First-principles data

compound & symmetry & method & result \\
\hline
trigonal Pt2HfS5Se & #156 & HSE06+D3(BJ) & conventional cell volume (9 atoms) 168.9 Å³ \\
TlNbO4 & P2/c & r2SCAN+rVV10 & volume of the conventional unit cell (Z = 2) 152.3 Å³; volume per atom 12.69 Å³ \\